compound  space group  method  result
MgCu2-type Al2Ca  -  PBEsol  unit-cell volume (24 atoms) 501.2 Å³; volume per atom 20.88 Å³
Au-In-Pd compound AuInPd  #166  r2SCAN  unit-cell volume (hexagonal axes) 344.8 Å³; number of formula units Z 6; volume per atom 19.16 Å³